La2Cu3Zn5 (Ibam, orthorhombic) was studied in DFT-r2SCAN, where its interband contribution to ε2 at 0.5 eV equals 111, its interband contribution to ε2 at 0.75 eV equals 74, its interband contribution to ε2 at 1 eV equals 45, its interband contribution to ε2 at 1.25 eV equals 35, its interband contribution to ε2 at 1.5 eV equals 26 and its interband contribution to ε2 at 2 eV equals 15.